When famatinite-type Cu₃SbSe₄ ([001] axis strained uniaxially by -1%) is calculated with r²SCAN, the density of states within about 0.2 eV of the Fermi level is 0.255 states/eV per atom, the energy relative to the unstrained cell is 0.302 meV/atom and the uniaxial stress, positive in tension is -0.404 GPa.

We ran r2SCAN+rVV10 on tetragonal ZnMo in I4/mmm, no. 139 (ε_biax = -2% in the (100) plane) and found that its density of states within about 0.2 eV of the Fermi level is 0.338 states/eV per atom, its energy relative to the unstrained cell is 13.40 meV/atom and its mean in-plane stress, positive in tension is -7.564 GPa.

When tetragonal InNi₅Co₄ in P4/mmm, no. 123 is calculated with HSE06 (remark: doubtful: the cell isn't fully relaxed), the density of states within about 0.2 eV of the Fermi level is 0.294 states/eV per atom, the spin polarisation near the Fermi level is -23.22 % and the largest spin moment on one atom is 2.086 μB.

We ran LDA on Ta3TiCr2Pt2 in I4mm (on the lattice of Ta3TiMo2Pt2) and found that its density of states within about 0.2 eV of the Fermi level is 0.898 states/eV per atom.

We ran HSE06 on cubic SnAu₂Mg in Fm-3m, no. 225 and found that its density of states within about 0.2 eV of the Fermi level is 0.245 states/eV per atom and its mean Fermi velocity is 12.21 10⁵ m/s.

We ran PBEsol on hexagonal CoInS₂ in P6₃/mmc, no. 194 and found that its density of states within about 0.2 eV of the Fermi level is 0.512 states/eV per atom.

When the (110) surface of LiTl in Pm-3m (16.9 Å film) is calculated with r2SCAN+SOC, the density of states within about 0.2 eV of the Fermi level is 0.282 states/eV per atom.

When orthorhombic CuAu₃ in Pmmn, no. 59 is calculated with HISS, the density of states within about 0.2 eV of the Fermi level is 0.246 states/eV per atom.

We ran LAK on monoclinic NiCoGeSi in Pm, no. 6 and found that its density of states within about 0.2 eV of the Fermi level is 0.293 states/eV per atom.

When a (010)-oriented surface of orthorhombic InBi₂SbTe₆ in Imm2, no. 44 (6.3 Å thick layer) is calculated with PBEsol, the density of states within about 0.2 eV of the Fermi level is 0.360 states/eV per atom.

We ran rSCAN on rhombohedral AlCo₂La in R-3m, no. 166 and found that its density of states within about 0.2 eV of the Fermi level is 0.657 states/eV per atom, its mean Fermi velocity is 3.612 10⁵ m/s, its spin polarisation near the Fermi level is -9.33 % and its largest spin moment on one atom is 1.581 μB.

We ran HSE06 on a (100)-oriented surface of tetragonal NiIrCaP₂ in I-4m2, no. 119 (9.9 Å thick layer) and found that its density of states within about 0.2 eV of the Fermi level is 0.340 states/eV per atom.

When orthorhombic LaGaAsBi in C222₁, no. 20 is calculated with PBEsol, the density of states within about 0.2 eV of the Fermi level is 0.092 states/eV per atom.

We ran optB88-vdW on tetragonal Ga₆RuBa in P4/mmm, no. 123 and found that its density of states within about 0.2 eV of the Fermi level is 0.435 states/eV per atom.

When hexagonal Zr₂S in P6₃/mmc, no. 194 is calculated with HSE06, the density of states within about 0.2 eV of the Fermi level is 0.314 states/eV per atom.

We ran PBEsol on ReMn2Ga in Fm-3m and found that its density of states within about 0.2 eV of the Fermi level is 0.665 states/eV per atom, its mean Fermi velocity is 2.588 10⁵ m/s, its shear modulus (Hill average) is 117.8 GPa, its Young's modulus (Hill average) is 310.3 GPa, its elastic constant C11 is 406.6 GPa and its elastic constant C12 is 220.8 GPa.

When RuCoNi2 in P-6m2 is calculated with WC, the density of states within about 0.2 eV of the Fermi level is 1.325 states/eV per atom, the mean Fermi velocity is 2.554 10⁵ m/s, the spin polarisation near the Fermi level is -35.95 % and the largest spin moment on one atom is 1.722 μB.

When tetragonal ordered Hf₀.₅Ti₀.₅TaGe in I4mm, no. 107 is calculated with HSE06, the density of states within about 0.2 eV of the Fermi level is 0.354 states/eV per atom.

When a thin (010)-oriented layer of Au₂La₃As₄ (≈8-Å-thick layer, indices in the ordered crystal's lattice basis) is calculated with PBEsol, the density of states within about 0.2 eV of the Fermi level is 0.312 states/eV per atom.

We ran HSE06 on tetragonal Sn₄NiPd in P4/mmm, no. 123 and found that its density of states within about 0.2 eV of the Fermi level is 0.303 states/eV per atom.

We ran HSE06 on trigonal RhIr₂Mg₆ in P-3m1, no. 164 and found that its density of states within about 0.2 eV of the Fermi level is 0.278 states/eV per atom.

We ran LDA on orthorhombic GeTa₃C₃Sn in Amm2, no. 38 and found that its density of states within about 0.2 eV of the Fermi level is 0.396 states/eV per atom.

When orthorhombic ordered Ba₀.₅Ca₀.₅Zn₂As₂ in Cmmm, no. 65 is calculated with PBEsol, the density of states within about 0.2 eV of the Fermi level is 0.034 states/eV per atom.

When body-centered cubic Pt is calculated with optB88-vdW, the density of states within about 0.2 eV of the Fermi level is 1.023 states/eV per atom and the mean Fermi velocity is 6.480 10⁵ m/s.

We ran PBEsol on trigonal MnTiBa₂Se₆ in P-3m1, no. 164 (ε_biax = +2.25% in the (0001) plane) (remark: not the ground state) and found that its density of states within about 0.2 eV of the Fermi level is 0.323 states/eV per atom, its spin polarisation near the Fermi level is -5.94 %, its largest spin moment on one atom is 2.690 μB, its energy relative to the unstrained cell is 6.554 meV/atom and its mean in-plane stress, positive in tension is 1.853 GPa.

We ran r²SCAN on monoclinic Hg₃Pb₂Se₂Te₃ in C2/m, no. 12 and found that its density of states within about 0.2 eV of the Fermi level is 0.125 states/eV per atom.

When rhombohedral Al₂Hf₃B₄ in R32, no. 155 ([1-100] axis strained uniaxially by +0.8%) is calculated with BEEF-vdW, the density of states within about 0.2 eV of the Fermi level is 0.136 states/eV per atom, the energy relative to the unstrained cell is 0.705 meV/atom and the uniaxial stress, positive in tension is 2.251 GPa.

We ran AM05 on Co3Ga in Immm and found that its density of states within about 0.2 eV of the Fermi level is 1.140 states/eV per atom, its mean Fermi velocity is 2.378 10⁵ m/s, its spin polarisation near the Fermi level is -65.31 % and its largest spin moment on one atom is 1.527 μB.

When FePd6Sb in P4/mmm is calculated with LDA (VWN), the density of states within about 0.2 eV of the Fermi level is 0.728 states/eV per atom, the spin polarisation near the Fermi level is -45.45 % and the largest spin moment on one atom is 3.272 μB.

When monoclinic NiTi₂ZrSi₄ in Pm, no. 6 (ε_biax = -2.4% in the (001) plane) is calculated with LDA, the density of states within about 0.2 eV of the Fermi level is 0.567 states/eV per atom, the energy relative to the unstrained cell is 9.668 meV/atom and the mean in-plane stress, positive in tension is -3.828 GPa.

When tetragonal InRhIrTi in I-4m2, no. 119 is calculated with HSE06, the density of states within about 0.2 eV of the Fermi level is 0.230 states/eV per atom, the mean Fermi velocity is 7.916 10⁵ m/s, the shear modulus (Hill average) is 101.8 GPa, the Young's modulus (Hill average) is 264.5 GPa, the elastic constant C11 is 314.7 GPa and the elastic constant C12 is 161.0 GPa.

When CuAuSn in I4/mmm (+1% biaxial strain in the (001) plane) is calculated with HSE12s, the density of states within about 0.2 eV of the Fermi level is 0.253 states/eV per atom, the energy relative to the unstrained cell is 1.678 meV/atom and the mean in-plane stress, positive in tension is 1.510 GPa.